Calculations on LaNiO3 (Imma) with PET-OMat-S (machine-learned potential) yield a cell volume V of 234.6 Å³, a number of atoms in the cell of 20 and a volume per atom of 11.73 Å³.

With PBEsol, we obtain for lead mercury zinc selenide (Pb3Hg3Zn2Se8) (Cmm2) a cell volume V (32 atoms) of 971.5 Å³.

With r²SCAN+rVV10, we obtain for strontium zinc germanide (SrZn2Ge2) (I4/mmm) a cell volume V (10 atoms) of 199.7 Å³ and a volume per atom of 19.97 Å³.

With r2SCAN, we obtain for NiRh2Zn (I-4m2) a cell volume V (Z = 2) of 102.3 Å³ and a volume per atom of 12.79 Å³.